First-principles data

crystal; symmetry; method; incompressibility [GPa]; observed
rhombohedral MgPb3S3Se; R3m; DFT-PBEsol; 62; -
trigonal strontium tantalum oxide SrTa2O6; P-31m; DFT (r2SCAN); 105; -
trigonal ZnGa2ON2; P3m1; r²SCAN+rVV10; 184; -
tetragonal barium hafnium titanium oxide Ba2HfTiO6; P4mm; DFT (r2SCAN); 154; -
2H-WSe2; -; r²SCAN+rVV10; 52; bulk modulus = 72 GPa
cubic yttrium aluminum nitride Y6Al2N; Fm-3m; r²SCAN+rVV10; 66; -
orthorhombic calcium vanadium oxide CaV4O10; Pmm2; r²SCAN+U; 61; -
rhombohedral Sc4CoPt2Zn intermetallic; R-3m; DFT (r2SCAN); 122; -
rhombohedral Al5N2PAs2; R3m; PET-OMAD-S (machine-learned potential); 94; -
orthorhombic lutetium copper germanide Lu3Cu4Ge4; Immm; DFT (r2SCAN); 113; -
Ag2WO4; P-1; DFT (r2SCAN); 61; -
rhombohedral platinum mercury selenide Pt3Hg2Se2; R-3m; DFT (r2SCAN); 85; -